r²SCAN+U run on trigonal CoZrBr₆ (P-31c, trigonal) (remark: the magnetic order is undecided) finished: net magnetic moment μ = 0.00 μB per atom